Calculated properties

Calculations on Ca4GeBi (space group C2/c) with r2SCAN meta-GGA yield a resistivity–mean free path product along the worst axis of 595 ×10⁻¹⁶ Ω m² and a spin polarization of the current of -3 %.
With r2SCAN meta-GGA, we obtain for ordered Hf0.5Zr0.5Rh (space group Amm2, #38) a resistivity–mean free path product along the worst axis of 20.0 ×10⁻¹⁶ Ω m².
Calculations on Rb4LiPa3S8 (space group R-3m, #166) with r2SCAN+rVV10 yield a resistivity–mean free path product along the worst axis of 241 ×10⁻¹⁶ Ω m² and a spin polarization of the current of 100 %.
Calculations on TiRh6Al5 (space group Cmmm) with r2SCAN meta-GGA yield a resistivity–mean free path product along the worst axis of 20.9 ×10⁻¹⁶ Ω m².
Calculations on Y6BiP3S2 (space group C2/m, #12) with r2SCAN meta-GGA yield a resistivity–mean free path product along the worst axis of 26.9 ×10⁻¹⁶ Ω m².
With r2SCAN meta-GGA, we obtain for Ba2PdPt3Ga4 (space group P-4m2, #115) a resistivity–mean free path product along the worst axis of 48.3 ×10⁻¹⁶ Ω m².
Calculations on Ta4Nb4V (space group I4/mmm, #139) with r2SCAN meta-GGA yield a resistivity–mean free path product along the worst axis of 11.7 ×10⁻¹⁶ Ω m².
With r2SCAN meta-GGA, we obtain for ordered W0.375Mo0.625 (space group Amm2, #38) a resistivity–mean free path product along the worst axis of 9.02 ×10⁻¹⁶ Ω m².
Calculations on ordered Sn2Se0.5S2.5 (space group C2/m, #12) with r2SCAN+rVV10 yield a resistivity–mean free path product along the worst axis of 159 ×10⁻¹⁶ Ω m².
With r2SCAN+rVV10, we obtain for WTe2 (tungsten(IV) telluride) (space group C2/m, #12) a resistivity–mean free path product along the worst axis of 776 ×10⁻¹⁶ Ω m².
With r2SCAN meta-GGA, we obtain for Sr2MgIr4Ga3 (space group P-4m2) a resistivity–mean free path product along the worst axis of 39.8 ×10⁻¹⁶ Ω m².
With r2SCAN+rVV10, we obtain for NiRu3Sb12 (space group R-3) a resistivity–mean free path product along the worst axis of 41.7 ×10⁻¹⁶ Ω m².
Calculations on D019 YAl3 (space group P63/mmc) with r2SCAN meta-GGA yield a resistivity–mean free path product along the worst axis of 26.6 ×10⁻¹⁶ Ω m².
Calculations on BaMgPtZn2 (space group Imm2, #44) with r2SCAN meta-GGA yield a resistivity–mean free path product along the worst axis of 22.5 ×10⁻¹⁶ Ω m².
Calculations on EuHfRh2 (space group P4/mmm, #123) with r2SCAN meta-GGA yield a resistivity–mean free path product along the worst axis of 19.4 ×10⁻¹⁶ Ω m² and a spin polarization of the current of -26 %.
Calculations on Ca3Pd2Ge4 (space group C2/m, #12) with r2SCAN meta-GGA yield a resistivity–mean free path product along the worst axis of 35.5 ×10⁻¹⁶ Ω m².